Tl₂SnGeCl₆ in Pm was studied in DFT-PBEsol, where its unit-cell volume equals 284.6 Å³ and its number of atoms in the cell equals 10.

Within GFN1-xTB (tight binding), AgCu₆ in R-3m is found to have a unit cell volume (hexagonal axes, Z = 3) of 310.0 Å³ and a volume per atom of 14.76 Å³.

Within DFT-PBEsol, Zr₂CoAl₈ in P4/mmm is found to have a volume of the unit cell (11 atoms) of 178.2 Å³.

Within DFT-PBEsol, Pt₃Ag in P-6m2 is found to have a cell volume V (4 atoms) of 61.51 Å³.

MgZnBiSbN₄ in Pc was studied in MACE-MPA-0+D3(BJ) (machine-learned potential) (remark: doubtful: it relaxed to a cell whose proportions differ from the given one's by over 8%), where its cell volume equals 237.4 Å³, its number of formula units Z equals 2 and its volume per atom equals 14.84 Å³.

Within DFT-HSE06, MgZn₄Te₅ in P3m1 is found to have a unit cell volume (20 atoms) of 599.4 Å³ and a volume per atom of 29.97 Å³.

ReGa in P3m1 was studied in DFT-r2SCAN, where its volume of the unit cell (4 atoms) equals 60.36 Å³ and its volume per atom equals 15.09 Å³.

Hg₃SnF₆ in P-1 was studied in r2SCAN+rVV10, where its cell volume (10 atoms) equals 171.5 Å³.

YScSb₄ in Amm2 was studied in DFT-PBE, where its conventional cell volume (Z = 2) equals 313.0 Å³.

Rb₂Li₃I₅ in C2/m was studied in DFT-PBEsol, where its unit-cell volume equals 701.8 Å³ and its number of atoms in the cell equals 20.

AgInSeTe in R3m was studied in vdW-DF-C09, where its unit cell volume (hexagonal axes) equals 371.0 Å³, its number of atoms in the cell equals 12 and its volume per atom equals 30.92 Å³.

Within DFT-PBEsol, Sc₄Zr₂In₂ON in I4/mmm is found to have a unit cell volume of 345.5 Å³ and a number of formula units Z of 2.

Within PET-OMat-S (machine-learned potential), Sc5InAlN7 in Cm is found to have a unit cell volume (Z = 2) of 317.5 Å³.

Si2H2BrCl in Pm was studied in optB86b-vdW, where its conventional cell volume (6 atoms) equals 128.8 Å³.

B2AsN in P-4m2 was studied in DFT-r2SCAN, where its conventional cell volume (Z = 1) equals 38.28 Å³ and its volume per atom equals 9.570 Å³.

TiRh₂Al₃ in P4/mmm was studied in HISS, where its conventional cell volume (Z = 1) equals 83.69 Å³.

Au₄In in Imma was studied in DFT-PBEsol, where its conventional cell volume (Z = 4) equals 360.3 Å³.

iron monoxide in P-1 was studied in r2SCAN+U, where its unit cell volume equals 439.6 Å³, its number of formula units Z equals 10 and its volume per atom equals 21.98 Å³.

Pd7Se2 in P21/c was studied in DFT-r2SCAN, where its volume of the unit cell equals 284.6 Å³ and its number of formula units Z equals 2.

Within DFT-PBE, V₃Ir₅ in Cmmm is found to have a unit cell volume of 224.2 Å³, a number of formula units Z of 2 and a volume per atom of 14.01 Å³.

ScMg₃Zr₂ in C2/m was studied in DFT-r2SCAN, where its conventional cell volume equals 551.8 Å³ and its number of formula units Z equals 4.

Within DFT-PBEsol, ZrW₂N₃ in I4/mmm is found to have a unit cell volume (Z = 2) of 126.4 Å³.

Within r2SCAN+U, Cr₄Sb₂O₉ in C2/c is found to have a volume of the unit cell (60 atoms) of 719.4 Å³.

InAlO3 in R32 was studied in DFT-PBEsol, where its conventional cell volume (hexagonal axes) equals 316.4 Å³ and its number of atoms in the cell equals 30.

Pt₂Ag in I4/mmm was studied in DFT-PBEsol, where its unit cell volume equals 92.75 Å³, its number of formula units Z equals 2 and its volume per atom equals 15.46 Å³.

Within r2SCAN+D3(BJ)-ATM, SrZnSeO5 in C2/c is found to have a volume of the conventional unit cell (Z = 4) of 386.2 Å³.

Within DFT-r2SCAN, NbWC2 in Pnma is found to have a cell volume V of 175.0 Å³ and a number of formula units Z of 4.

Within r2SCAN+rVV10, magnesium selenite in Pnma is found to have a unit cell volume of 224.2 Å³, a number of formula units Z of 4 and a volume per atom of 11.21 Å³.

Within DFT-r2SCAN, Ca2AlBiO6 in P21/c is found to have a volume of the unit cell of 234.5 Å³ and a number of formula units Z of 2.

Within DFT-PBE, Y₂Tc in I4/mcm is found to have a volume of the unit cell (Z = 4) of 298.2 Å³.

Within DFT-r2SCAN, CaNi₁₂B₆ in R-3m is found to have a cell volume (hexagonal axes, Z = 3) of 566.6 Å³.

FeMn3Pd3 in Cm was studied in DFT-PBEsol (remark: not the ground state), where its cell volume V equals 195.6 Å³ and its number of atoms in the cell equals 14.